Computed values

Calculations on BaSrVWO6 in R-3m with DFT-HSE06 yield a unit-cell volume (hexagonal axes, 60 atoms) of 769.8 Å³.
Calculations on ThUTe2 in P4/mmm with DFT-PBE yield a unit-cell volume of 110.3 Å³ and a number of atoms in the cell of 4.
With r2SCAN-L, we obtain for monoclinic TlGaSe2 a unit-cell volume of 1861 Å³ and a number of formula units Z of 16.
With r2SCAN+rVV10, we obtain for Rb3SrCd2Cl9 in P-3m1 a unit-cell volume (15 atoms) of 451.2 Å³.
Calculations on B2 CoGa in Pm-3m with r2SCAN+rVV10 yield a unit-cell volume of 22.79 Å³ and a number of atoms in the cell of 2.
Calculations on NaCuAl2Te4 in I-4 with r2SCAN+rVV10 yield a unit-cell volume (Z = 2) of 482.1 Å³ and a volume per atom of 30.13 Å³.
Calculations on AgVO3 in R-3c with DFT-r2SCAN yield a unit-cell volume (hexagonal axes) of 316.7 Å³ and a number of formula units Z of 6.
Calculations on Sn3Si5 in P3m1 with DFT-r2SCAN yield a unit-cell volume of 202.4 Å³ and a number of formula units Z of 1.
Calculations on MgGe3O4 in Amm2 with rev-vdW-DF2 yield a unit-cell volume of 234.4 Å³ and a number of formula units Z of 2.
Calculations on SrPdSi3 in I4mm with DFT-HSE06 yield a unit-cell volume (Z = 2) of 184.6 Å³ and a volume per atom of 18.46 Å³.
With PET-MAD-S 1.6 (machine-learned potential), we obtain for YInGa4Al2N8 in Cm a unit-cell volume of 394.4 Å³ and a number of atoms in the cell of 32.
With DFT-r2SCAN, we obtain for Ta4W3 in P6/mmm a unit-cell volume of 123.7 Å³, a number of atoms in the cell of 7 and a volume per atom of 17.67 Å³.
Calculations on Li3Ti2V3O10 in C2/m with r2SCAN+U yield a unit-cell volume of 366.8 Å³, a number of atoms in the cell of 36 and a volume per atom of 10.19 Å³.
With DFT-r2SCAN, we obtain for Zn2PbSiSbP3 in P1 a unit-cell volume (8 atoms) of 186.0 Å³.
Calculations on CuAl3 in P21/m with DFT-PBEsol yield a unit-cell volume of 117.6 Å³ and a number of atoms in the cell of 8.
Calculations on Sr9In4H in I4/m with r2SCAN+rVV10 yield a unit-cell volume of 1002 Å³, a number of atoms in the cell of 28 and a volume per atom of 35.79 Å³.